Simulation summary

Sc2Fe2RuAl [Cmcm] | r2SCAN meta-GGA | magnetic moment: 0.00 μB per formula unit